Simulation summary

| crystal | theory | remark | result |
|---|---|---|---|
| graphite–monolayer antimonene interface | r2SCAN+rVV10 | - | unrelaxed work of separation 0.250 J/m²; spacing 3.683 Å; work function of the contact 4.310 eV; change of vacuum level on adding the sheet 0.326 eV |
| TiN (110)–monolayer SnS interface | r2SCAN+rVV10 | the sheet didn't stay whole | unrelaxed work of separation 3.58 J/m²; work function of the contact 3.05 eV; change of vacuum level on adding the sheet 1.93 eV |
| Al (111)–monolayer ZrSe2 interface | r2SCAN+rVV10 | - | unrelaxed work of separation 0.609 J/m²; spacing 2.78 Å; work function of the contact 4.06 eV; change of vacuum level on adding the sheet 0.984 eV |
| monolayer PdS2 on CoSi2(110) | r2SCAN+rVV10 | the sheet didn't stay whole | unrelaxed work of separation 1.408 J/m²; spacing 2.18 Å; work function of the contact 5.009 eV; change of vacuum level on adding the sheet 0.241 eV |
| PtTe–monolayer PtS2 interface | r2SCAN+rVV10 | - | unrelaxed work of separation 0.333 J/m²; spacing 3.254 Å; work function of the contact 4.772 eV; change of vacuum level on adding the sheet 0.392 eV |
| monolayer α-In2Se3 (octahedral In down) on HfSiS | r2SCAN+rVV10 | - | unrelaxed work of separation 0.328 J/m²; spacing 3.05 Å; work function of the contact 4.715 eV; change of vacuum level on adding the sheet -0.793 eV |
| monolayer MoSSe (Se side down) on Y(10-10) | r2SCAN+rVV10 | - | unrelaxed work of separation 1.691 J/m²; spacing 2.136 Å; work function of the contact 3.497 eV; change of vacuum level on adding the sheet 1.528 eV |
| RhTe2–monolayer MoSe2 interface | r2SCAN+rVV10 | - | unrelaxed work of separation 0.330 J/m²; spacing 3.388 Å; work function of the contact 5.177 eV; change of vacuum level on adding the sheet -0.343 eV |
| monolayer WSe2 on ZrN(100) | r2SCAN+rVV10 | - | unrelaxed work of separation 0.882 J/m²; spacing 3.03 Å; work function of the contact 2.206 eV; change of vacuum level on adding the sheet 1.553 eV |
| NbSe2–monolayer GaTe interface | r2SCAN+rVV10 | - | unrelaxed work of separation 0.265 J/m²; spacing 3.514 Å; work function of the contact 5.796 eV; change of vacuum level on adding the sheet -0.658 eV |
| MoSi2 (110)–monolayer PdSe2 interface | r2SCAN+rVV10 | the sheet didn't stay whole | unrelaxed work of separation 2.123 J/m²; spacing 2.59 Å; work function of the contact 4.171 eV; change of vacuum level on adding the sheet 0.780 eV |
| Al (100)–monolayer ZrSe3 interface | r2SCAN+rVV10 | the sheet didn't stay whole | unrelaxed work of separation 1.045 J/m²; spacing 2.589 Å; work function of the contact 4.350 eV; change of vacuum level on adding the sheet 0.531 eV |
| Pd (111)–monolayer BiOCl interface | r2SCAN+rVV10 | - | unrelaxed work of separation 0.600 J/m²; spacing 2.498 Å; work function of the contact 5.342 eV; change of vacuum level on adding the sheet -0.618 eV |
| CoSi2 (110)–monolayer WSSe (S side down) interface | r2SCAN+rVV10 | - | unrelaxed work of separation 0.573 J/m²; spacing 2.83 Å; work function of the contact 5.04 eV; change of vacuum level on adding the sheet -1.08 eV |
| graphite–monolayer MoSSe (Se side down) interface | r2SCAN+rVV10 | - | unrelaxed work of separation 0.336 J/m²; spacing 3.49 Å; work function of the contact 4.28 eV; change of vacuum level on adding the sheet 0.991 eV |
| Ag (100)–monolayer antimonene interface | r2SCAN+rVV10 | - | unrelaxed work of separation 0.863 J/m²; spacing 2.57 Å; work function of the contact 4.36 eV; change of vacuum level on adding the sheet -0.216 eV |